Calculated properties

Compound  Space group  Theory  Result
CuPt-ordered In2AsSb  R3m  PET-OMAD-S (machine-learned potential)  unit cell volume (hexagonal axes, 12 atoms) 376.7 Å³
ilmenite-type LN  R-3  PBE  volume of the conventional unit cell (hexagonal axes, Z = 6) 343.3 Å³; volume per atom 11.44 Å³